CaLaFeSnO6 (space group Pc) by r²SCAN+U → electron occupation of the 5d subshell per lanthanum atom 1.2, normalized first moment of the occupied La 5d projected density of states about the VBM -2.71 eV, electron occupation of the 4f subshell per lanthanum atom 0.2, normalized first moment of the occupied La 4f projected density of states about the VBM -1.82 eV, electron occupation of the 3d subshell per iron atom 5.6, normalized first moment of the occupied Fe 3d projected density of states about the VBM -5.55 eV
PdBiSb (space group P213) by r2SCAN → electron occupation of the 5s subshell per antimony atom 1.7, occupied Sb 5s band center relative to the Fermi level -9.16 eV, electron occupation of the 5p subshell per antimony atom 3.3, occupied Sb 5p band center relative to the Fermi level -2.93 eV